{"formula": "zinc phosphorus trisulfide", "sg": "C2/m", "xc": "r²SCAN+rVV10", "unit cell volume [Å³]": 395.0, "number of formula units Z": 2}